First-principles data

Crystal	Symmetry	Theory	Result
trigonal TlCdInBr$_6$	P312	MACE-MPA-0 (machine-learned potential)	unit-cell volume (9 atoms) 334.7 Å³
tetragonal SrCa$_2$Cd	P4mm	DFT (PBEsol)	cell volume 145.1 Å³; number of atoms in the cell 4
tetragonal Mg$_4$VO$_5$	I4/m	r2SCAN+U	volume of the conventional unit cell 189.8 Å³; number of atoms in the cell 20
triclinic C$_{18}$H$_{30}$O$_2$	P$\bar{1}$	r2SCAN+rVV10	cell volume V (50 atoms) 388.5 Å³
trigonal Ga$_2$BAs$_3$	P3m1	MACE-MPA-0 (machine-learned potential)	conventional cell volume (Z = 1) 123.1 Å³; volume per atom 20.52 Å³
orthorhombic HfNbSnO$_6$	Imm2	DFT (PBE)	unit cell volume 198.7 Å³; number of formula units Z 2; volume per atom 11.04 Å³
Hf2Zr2TiO10	R3m	DFT (r2SCAN)	volume of the unit cell (hexagonal axes, 45 atoms) 472.8 Å³
Al2SbAs	P-4m2	DFT (PBEsol)	volume of the unit cell 104.0 Å³; number of formula units Z 1